DFT results

beta-Ga2O3 [C2/m], Zn–F defect pair (Zn_Ga–F_O) / PBE0 / transition level ε(0/+) measured from the VBM 0.92 eV
Ba2InO3F [P4/nmm], In-on-Ba antisite, 2c position, (x, y, z) = (0.25, 0.25, 0.38) / HSE / transition level ε(-/+) measured from the VBM 2.24 eV / transition level ε(-/+) measured down from the CBM 1.39 eV